Formula; Space group; Theory; Remark; Result
NiTeBr; P-1; rev-vdW-DF2; -; "volume of the conventional unit cell 135.2 Å³; number of formula units Z 2"
YNbPd2Se5; Cm; r2SCAN+rVV10; -; unit-cell volume (Z = 16) 3192 Å³
Mg3NiPt2Sn3; P3m1; DFT-r2SCAN; -; "cell volume V 180.8 Å³; number of formula units Z 1; volume per atom 20.09 Å³"
pyrochlore La2Ti2O7; Fd-3m; DFT-r2SCAN; -; cell volume V (Z = 8) 1133 Å³
CaHfO3; R-3c; DFT-PBEsol; -; unit cell volume (hexagonal axes, Z = 6) 381.7 Å³
PtH2I6; C2/c; r2SCAN+rVV10; -; "volume of the conventional unit cell 1205 Å³; number of atoms in the cell 36; volume per atom 33.48 Å³"
CdMnTe2; P4/mmm; DFT-PBE; not the ground state; volume of the conventional unit cell (Z = 1) 107.3 Å³
RbCu4S3; P4/mmm; DFT-r2SCAN; -; "conventional cell volume 143.7 Å³; number of atoms in the cell 8; volume per atom 17.96 Å³"
LaPdAl; Pbcm; DFT-r2SCAN; -; unit cell volume (Z = 4) 263.0 Å³
InGa7; I4/mmm; DFT-r2SCAN; -; "unit-cell volume 304.8 Å³; number of atoms in the cell 16"
Zn2TeSe; R-3m; DFT-PBEsol; -; unit-cell volume (hexagonal axes, 12 atoms) 246.1 Å³
YIr4Zn8; I4/mmm; DFT-r2SCAN; -; "unit-cell volume 402.7 Å³; number of formula units Z 2; volume per atom 15.49 Å³"